Computed values

Task: estimate the MACE-MPA-0+D3(BJ) (machine-learned potential) result for In4TeSeS2 (P3m1).
Answer: cell volume V 238.7 Å³ and number of formula units Z 1

Q: What does DFT-PBEsol give for monoclinic AlInGaBSb$_3$As (Pm)?
A: The cell volume V is 204.3 Å³ and the number of atoms in the cell is 8.

Task: estimate the r2SCAN+rVV10 result for tetragonal Cs$_2$BeInBr$_5$ (I4/mcm).
Answer: cell volume V (36 atoms) 1245 Å³

Task: estimate the MACE-MPA-0 (machine-learned potential) result for ZrSiGe (F222).
Answer: cell volume V 410.9 Å³, number of formula units Z 8 and volume per atom 17.12 Å³

Task: estimate the PBE0 result for monoclinic NbS$_2$Cl$_2$ (C2/m) (remark: it relaxed far from the starting structure).
Answer: cell volume V (Z = 4) 523.8 Å³ and volume per atom 26.19 Å³

Q: What does DFT-PBE give for triclinic Cd$_8$ZnHg$_3$S$_2$Se$_{10}$ (P1)?
A: The cell volume V (Z = 1) is 690.2 Å³.

Task: estimate the DFT (r2SCAN) result for cubic Cs$_{16}$BrF$_{15}$ (Fm$\bar{3}$m).
Answer: cell volume V 3249 Å³ and number of formula units Z 4

Task: estimate the optB88-vdW result for Pb6HgZnSe8 (P2/m).
Answer: cell volume V 476.9 Å³ and number of formula units Z 1

Q: What does SevenNet-0 (machine-learned potential) give for trigonal MgAl$_2$Ge$_2$ (P$\bar{3}$m1)?
A: The cell volume V is 100.9 Å³, the number of atoms in the cell is 5 and the volume per atom is 20.17 Å³.

Q: What does DFT-PBEsol give for cubic RbMnF$_3$?
A: The cell volume V (5 atoms) is 74.44 Å³.

Task: estimate the SevenNet-0 (machine-learned potential) result for Mn3Fe2Co2 (R3m).
Answer: cell volume V (hexagonal axes, 21 atoms) 225.4 Å³

Task: estimate the r2SCAN+rVV10 result for rock-salt KBr (Fm-3m).
Answer: cell volume V (Z = 4) 279.8 Å³ and volume per atom 34.97 Å³

Task: estimate the PET-OMAD-S (machine-learned potential) result for tetragonal B$_2$PN (P$\bar{4}$m2).
Answer: cell volume V (4 atoms) 34.60 Å³ and volume per atom 8.650 Å³

Q: What does DFT-PBE give for hexagonal NbGe$_2$ (P6$_2$22)?
A: The cell volume V (Z = 3) is 148.0 Å³ and the volume per atom is 16.44 Å³.

Task: estimate the SG4 result for orthorhombic BaCa (Cmmm).
Answer: cell volume V (4 atoms) 197.8 Å³

Task: estimate the DFT (r2SCAN) result for tetragonal AlGaGe$_4$Sb$_2$ (I$\bar{4}$).
Answer: cell volume V 419.6 Å³ and number of formula units Z 2

Task: estimate the DFT (r2SCAN) result for tetragonal LaCu$_2$Ga$_8$ (I4/mmm).
Answer: cell volume V 390.5 Å³, number of formula units Z 2 and volume per atom 17.75 Å³

Task: estimate the DFT (r2SCAN) result for trigonal Ca$_3$Sc (P$\bar{3}$).
Answer: cell volume V (64 atoms) 2451 Å³ and volume per atom 38.30 Å³

Task: estimate the BEEF-vdW result for trigonal Sn$_2$TeSe$_6$ (P$\bar{3}$1m).
Answer: cell volume V 273.1 Å³, number of formula units Z 1 and volume per atom 30.34 Å³

Task: estimate the DFT-PBEsol result for chalcopyrite MgSnP$_2$.
Answer: cell volume V 397.3 Å³ and number of formula units Z 4

Q: What does r2SCAN+rVV10 give for orthorhombic B$_3$ON$_2$F (Pmmn)?
A: The cell volume V is 137.3 Å³ and the number of formula units Z is 2.

Q: What does DFT-PBE give for cubic SrCaNH (F$\bar{4}$3m)?
A: The cell volume V is 1152 Å³ and the number of formula units Z is 16.

Task: estimate the DFT (r2SCAN) result for orthorhombic CaPtSiO$_5$ (Pbam).
Answer: cell volume V 349.1 Å³ and number of atoms in the cell 32

Task: estimate the r2SCAN+rVV10 result for trigonal YCu$_5$S$_4$ (P$\bar{3}$m1).
Answer: cell volume V (Z = 1) 167.5 Å³

Q: What does r2SCAN+D3(BJ) give for monoclinic InGaTe$_2$S (Cm)?
A: The cell volume V is 577.2 Å³, the number of atoms in the cell is 20 and the volume per atom is 28.86 Å³.

Q: What does optB86b-vdW give for tetragonal CsNa$_7$Br$_2$ (P4/mmm)?
A: The cell volume V is 347.3 Å³, the number of formula units Z is 1 and the volume per atom is 34.73 Å³.

Task: estimate the vdW-DF-C09 result for hexagonal CoCuSn$_3$ (P6$_3$mc).
Answer: cell volume V (Z = 2) 194.3 Å³

Q: What does DFT (r2SCAN) give for tetragonal Ti$_2$NbPt (P4$_2$/mmc)?
A: The cell volume V is 131.1 Å³ and the number of atoms in the cell is 8.

Q: What does DFT (r2SCAN) give for alpha-BeH$_2$ (Ibam)?
A: The cell volume V is 280.4 Å³ and the number of atoms in the cell is 36.

Task: estimate the r2SCAN+rVV10 result for tetragonal MgMo$_4$B$_4$ (P$\bar{4}$m2).
Answer: cell volume V (9 atoms) 100.2 Å³

Task: estimate the DFT (r2SCAN) result for hexagonal YAuSi (P$\bar{6}$m2) (remark: doubtful: it relaxed to a cell whose proportions differ from the given one's by over 8%).
Answer: cell volume V 62.26 Å³ and number of atoms in the cell 3

Q: What does LAK give for hexagonal CaZnOS (P6$_3$mc)?
A: The cell volume V is 141.7 Å³ and the number of formula units Z is 2.